DFT results

When Ni₃RhZn in P2₁/m, #11 is calculated with r2SCAN meta-GGA, the E_hull is 95 meV per atom, the cohesive energy per atom is 4.25 eV atom⁻¹, the Fermi-level density of states is 0.87 per eV per atom, the band value of the electronic specific heat coefficient is 10.20 mJ/(mol K²) and the calculated density is 9.76 g/cc. We ran r2SCAN meta-GGA on NiPd₆Au₂ in Fmmm, #69 and found that its E_hull is 33 meV per atom, its cohesive energy per atom is 4.04 eV atom⁻¹, its Fermi-level density of states is 0.82 per eV per atom, its band value of the electronic specific heat coefficient is 17.37 mJ/(mol K²), its calculated density is 13.28 g/cc and its formation energy with SOC is -0.033 eV atom⁻¹. We ran r2SCAN meta-GGA on CuSn₄ in P4/mmm, #123 and found that its E_hull is 129 meV per atom, its cohesive energy per atom is 3.26 eV atom⁻¹, its Fermi-level density of states is 0.48 per eV per atom, its band value of the electronic specific heat coefficient is 5.70 mJ/(mol K²), its calculated density is 7.19 g/cc and its formation energy with SOC is 0.131 eV atom⁻¹. We ran r2SCAN meta-GGA on Sc₃MoMn₈ in P1, #1 and found that its E_hull is 62 meV per atom, its cohesive energy per atom is 3.68 eV atom⁻¹, its Fermi-level density of states is 0.78 per eV per atom, its band value of the electronic specific heat coefficient is 22.1 mJ/(mol K²) and its calculated density is 5.79 g/cc.